crystal; space group; theory; predicted 5d → 4f emission energy E_em of Eu²⁺ [eV]
BaCaSiO₄; Pnma, No. 62; an estimate of Eu²⁺'s light (r2SCAN+U ΔSCF and a learned potential's force constants, scaled to measurement); 2.62